BaCaPb [Pnma] | G0W0@r²SCAN | computed QP gap at the G0W0 level 0.69 eV